| Crystal | Symmetry | System | Functional | Result |
|---|---|---|---|---|
| NbAu4 | R-3m | - | RPA@r²SCAN | formation energy -0.02 eV per atom |
| La2AsTe | P4/mmm | - | HSE06 | formation energy -1.82 eV per atom |
| Ag in contact with GaP (001) | - | - | r²SCAN | interfacial energy σ 1.05 J/m² |
| Y2RhIrAl | Imm2 | - | r²SCAN | L* 73; CIELAB a* 5; color parameter b* 1; C*_ab 5 |
| LaIrNbO6 | P-31c | - | SevenNet-l3i5 (machine-learned potential) | volume 14.2 Å3/atom |
| Cs4SrSn3Se9 | R3 | - | r²SCAN with spin–orbit coupling | spin splitting of the valence band 23 meV; valence-band spin-splitting coefficient α 0.05 eV Å; energy separation of the spin-split conduction bands 0.00 meV; spin-splitting coefficient α_CB 0.08 eV Å |
| Cs2PdF6 | Fm-3m | - | r²SCAN | frequency of the strongest IR mode 587 cm^-1; maximum IR mode intensity 802 km/mol; IR intensity summed over all modes 1040 km/mol; highest polar longitudinal optical phonon frequency 615 cm^-1 |
| C4H4CdN10 | Pbcn | at 300 K | r²SCAN+rVV10 | frequency at 50% cumulative lattice thermal conductivity 44 cm^-1 |
| Cu2ZnSiSe3S | Cm | (11-1) surface, ending in Cu over Se, from the bulk band edges | HSE06 | valence band maximum below the vacuum level 6.05 eV |
| C21H15BrO | Cc | - | r²SCAN with spin–orbit coupling | spin splitting of the valence band 1 meV; energy separation of the spin-split conduction bands 0.00 meV |
| BaCdSb2 | I4/mmm | - | r²SCAN+rVV10 | L* 64; CIELAB a* -2; color parameter b* -11; C*_ab 12 |
| SrMn4O8 | C2/m | - | r²SCAN | net magnetization 0.00 μ_B/atom |